r2SCAN+rVV10 predicts that Mo2HgTe4 [P-3m1] has a net magnetic moment of 0.00 μB/formula unit.

DFT (r2SCAN) predicts that AuRhCa2 [Fm-3m] has a magnetic moment of 0.00 μB/formula unit.

HSE12 predicts that Mn2Au3 [I4/mmm] (remark: not the ground state) has a net magnetic moment of 9.07 μB per formula unit.

r2SCAN+rVV10 gives ScSb [P63/mmc] a total magnetic moment of 0.00 μB/formula unit.

DFT (PBE) gives pyrite-type palladium diarsenide a magnetic moment per formula unit of 0.00 μB.

r2SCAN+rVV10 gives BiCaCs [P-62m] a total magnetization per formula unit of 0.00 μ_B.

HSEsol gives VWNb2O8 [Cmm2] (remark: another spin order may be lower) a net magnetic moment of 2.91 μB per formula unit.

DFT (r2SCAN) predicts that Os2VSc [Fm-3m] has a total spin moment of 0.00 μB/formula unit.